Computed values

DFT-r2SCAN predicts that ordered Ga0.5InAl0.5O3 (space group R3) has a unit cell volume (hexagonal axes) of 324.3 Å³, a number of atoms in the cell of 30 and a volume per atom of 10.81 Å³.
MS0 predicts that Ti2WNi intermetallic (space group P4/mmm) has a unit cell volume (Z = 1) of 58.34 Å³.
DFT-PBEsol gives MgCdZn2O4 (space group Cm) a unit cell volume of 206.2 Å³ and a number of formula units Z of 2.
HSE06+D3 gives In2Sb4S9 (space group P-3c1) a unit cell volume of 705.3 Å³ and a number of formula units Z of 2.
DFT-r2SCAN gives primitive tetragonal LuRh4B4 a unit cell volume of 206.3 Å³, a number of atoms in the cell of 18 and a volume per atom of 11.46 Å³.
DFT-r2SCAN gives cobalt beryllium arsenide (Co3Be4As) (space group R-3m) a unit cell volume (hexagonal axes) of 224.9 Å³, a number of formula units Z of 3 and a volume per atom of 9.370 Å³.
r2SCAN+rVV10 predicts that InGeTe3 (space group R-3) has a unit cell volume (hexagonal axes) of 954.3 Å³ and a number of atoms in the cell of 30.
DFT-r2SCAN predicts that Sc2HfZrRh12 (space group I4/mmm) has a unit cell volume of 479.5 Å³ and a number of formula units Z of 2.
r2SCAN+D3(BJ) predicts that C6HI2N3O6 (space group C2) has a unit cell volume of 545.4 Å³ and a number of formula units Z of 2.
DFT-r2SCAN gives germanium(II) selenide (space group Pmmn) a unit cell volume (4 atoms) of 94.96 Å³.
DFT-r2SCAN gives LiPb2TeO6 (space group R-3) a unit cell volume (hexagonal axes, Z = 3) of 383.7 Å³ and a volume per atom of 12.79 Å³.
optB86b-vdW predicts that niobium ruthenium silicide (NbRu3Si2) (space group P4/mmm) has a unit cell volume (6 atoms) of 81.66 Å³.